Computed values

Formula & Space group & System & Theory & Remark & Result \\
\hline
Nb2 P1 S10 & P2$_{1}$2$_{1}$2, No. 18 & Nb-site vacancy (VNb), site 4c at 0.21 0.75 0.43, in the growth that favours it most & r2SCAN+rVV10 with HSE06 band edges & further charges may be stable & energy of formation for net charge +1 with the electron chemical potential at the VBM 2.16 eV; energy of formation for net charge 0 with the electron chemical potential at the VBM 1.73 eV; energy of formation for net charge -1 with the electron chemical potential at the VBM 2.50 eV; energy of formation for net charge -2 with the electron chemical potential at the VBM 4.27 eV; energy of formation for net charge -3 with the electron chemical potential at the VBM 6.90 eV \\
Cd1 F6 Pb1 Zn1 & P$\bar{3}$1c, No. 163 & - & r²SCAN & - & E above hull 42 meV/atom; atomization energy per atom 3.69 eV atom⁻¹; mass density 5.92 g cm⁻³; formation energy per atom including spin-orbit coupling -2.466 eV atom⁻¹ \\
Au1 Cs3 Si4 & Pmmn, No. 59 & at 300 K & r²SCAN & - & phonon frequency at which cumulative κ$_{lat}$ reaches 50% of the total 24 cm^-1; phonon frequency at which cumulative κ$_{lat}$ reaches 90% of the total 86 cm^-1 \\
Co2 Ni1 V1 & R$\bar{3}$m, No. 166 & (10$\bar{1}$1) facet, top layer 2 Co, then VCo and, on the other side, top layer 2 Ni, then 2 Co & r²SCAN & - & surface energy γ̄ (mean of top and bottom surfaces) 2.77 J m-2; average tensile surface stress (τ$_{11}$ + τ$_{22}$)/2 1.6 N/m \\
Co1 Hf1 Ni1 Si3 & R3m, No. 160 & at 8 GPa & r²SCAN & - & theoretical band gap 0.00 eV \\
K$_{2}$Mn$_{2}$C$_{12}$O$_{12}$·2H$_{2}$O & P2$_{1}$/c, No. 14 & - & r2SCAN+rVV10 & - & K/μ 2.63; longitudinal wave speed c$_{L}$ 5.05 km s⁻¹; sound velocity v$_{T}$ (shear mode) 2.54 km s⁻¹; average speed of sound 2.85 km s⁻¹; Debye temperature θ$_{D}$ 383 K; minimum lattice thermal conductivity κ$_{min}$ 1.1 W m-1 K-1 \\
NbMoB3 & Cmcm & - & r²SCAN & - & K$_{0}$ 307 GPa \\
Al2 Ga1 P1 Sb2 & Cm, No. 8 & neutral Sb interstitial ($\mathrm{Sb_{i}}$), 30-atom cell, from the pure elements & LDA & doubtful: it includes the strain energy of another functional's geometry & formation energy 2.27 eV \\
Cd1 Li4 P2 & Cc, No. 9 & - & r2SCAN+rVV10 & - & ΔE$_{f}$ -0.68 eV atom⁻¹ \\
F5 Fe1 O2 Zn1 & Imma, No. 74 & - & r2SCAN+U & - & maximum phonon frequency 1626 cm^-1 \\
Rh3PdGe2 & Pmc21 & - & r²SCAN & - & shear modulus of elasticity 59.2 GPa; Young modulus 162 GPa; lateral contraction ratio ν 0.36; mass density 10.9 g cm⁻³; bulk modulus of elasticity 188 GPa; universal anisotropy index A^U 0.83 \\
Li6AsS5I & Cc & - & r²SCAN & signs depend on the cell's orientation & r53 Pockels coefficient -0.60 pm/V; r31 Pockels coefficient -0.53 pm/V; r42 Pockels coefficient -0.42 pm/V; r23 Pockels coefficient -0.05 pm/V \\
K3 Sb1 Se4 & R3c, No. 161 & - & r²SCAN & - & ΔE$_{f}$ -1.03 eV atom⁻¹ \\
MgSc3Ag2 & P4/mmm & - & HSE06 & - & minimum optical phonon frequency ω$_{min}$ at the Γ point (imaginary modes negative) 75.33 cm^-1 \\
Br6 K1 Ru1 & F$\bar{4}$3m, No. 216 & - & r2SCAN+rVV10 & - & E above hull 49 meV/atom; atomization energy per atom 2.75 eV atom⁻¹; mass density 3.94 g cm⁻³ \\
FeCoPdPt & I-4m2 & - & r²SCAN & - & volume 13.6 Å³/atom \\